First-principles data

| Crystal | Symmetry | Method | Result |
|---|---|---|---|
| Ba2PtAl | R3m | PBEsol | unit-cell volume (hexagonal axes) 438.4 Å³; number of formula units Z 3 |
| VMnRuGa | P4mm | r²SCAN | unit-cell volume 54.44 Å³; number of atoms in the cell 4; volume per atom 13.61 Å³ |